First-principles data

As4CuPdSr2 [Amm2, no. 38]; r²SCAN; product of resistivity and electron mean free path along the least favourable axis 58.1 ×10⁻¹⁶ Ω m²
CrB-type nickel monoboride, substitutional germanium impurity at the nickel site, 1 in every 12 substituted; MACE-MPA-0 (machine-learned potential); energy of substitution 3.37 eV
Cs4PbSnZn2 [Amm2, no. 38]; r²SCAN; number of electrons in occupied 6p states per Pb atom 4.0; barycentre of the filled part of the Pb 6p band referenced to the valence band edge Ev -1.03 eV; number of electrons in occupied 5s states per Sn atom 1.7; barycentre of the filled part of the Sn 5s band referenced to the valence band edge Ev -6.45 eV; number of electrons in occupied 5p states per Sn atom 4.0; barycentre of the filled part of the Sn 5p band referenced to the valence band edge Ev -1.09 eV
Br7Mg2Tl3 [Cmmm, no. 65]; r2SCAN+rVV10 shifted to the HSE06 gap; refractive index na at 589 nm 2.11; b-axis refractive index at 589 nm 2.10; real part of the refractive index for E ∥ c at 589 nm 2.13
ZrSn2F8 [C2/m]; HSE06; high-frequency dielectric constant 2.71; refraction index 1.65; refractive index anisotropy (Δn) 0.054; normal-incidence reflectivity from ε∞ 0.060; high-frequency polarizability α∞ 15.9 Å³ per formula unit
platinum(II) sulfide [P42/mmc, no. 131], biaxial ε∥ = -1.6%, (110) plane; r²SCAN; lowest zone-center optical phonon frequency (negative if imaginary) 108.6 cm^-1
LiNSn [P63mc, no. 186]; HSE06; computed bandgap 1.42 eV
CaI8K3Tl3 [R-3m, no. 166]; r2SCAN+rVV10; principal component of the electric field gradient at the calcium site -0.036 ×10²¹ V/m²; EFG asymmetry parameter η at the Ca site 0.00; magnitude of CQ(Ca) 0.036 MHz; highest Ca NQR frequency 0.008 MHz